Computed values

We ran DFT-r2SCAN on Sr3GdRhO6 (space group R-3c) (at 300 K) and found that its lattice thermal conductivity is 4.9 W/(m K), its isotopically pure lattice thermal conductivity is 5.0 W/(m K), its lattice thermal conductivity in 100 nm grains is 3.6 W/(m K), its lattice thermal diffusivity is 2.0 mm²/s, its isochoric heat capacity is 2.42 MJ/(m³ K) and its heat capacity weighted anharmonic linewidth percent of frequency is 1.8.
We ran DFT-r2SCAN on NiFeZr<sub>2</sub>Sb<sub>2</sub> (space group R3m) (temperature: 600 K) and found that its lattice thermal conductivity is 7.8 W/(m K), its isotopically pure lattice thermal conductivity is 7.9 W/(m K), its lattice thermal conductivity in 100 nm grains is 6.0 W/(m K), its lattice thermal diffusivity is 3.6 mm²/s, its isochoric heat capacity is 2.16 MJ/(m³ K) and its heat capacity weighted anharmonic linewidth percent of frequency is 1.1.